Calculated properties

| crystal | space group | theory | DOS effective mass md* of the conduction band [m0] | effective conduction band density of states (300 K) [cm^-3] | energy difference from the first conduction band to the next with the same spin [eV] | separation between the spin-up and spin-down conduction band minima [eV] | hole eff. mass [m0] | hole DOS mass mdh [m0] |
|---|---|---|---|---|---|---|---|---|
| GdLuS3 | No. 63 | r2SCAN | 0.39 | 6e+18 | 0.85 | 0.18 | 0.71 | 0.69 |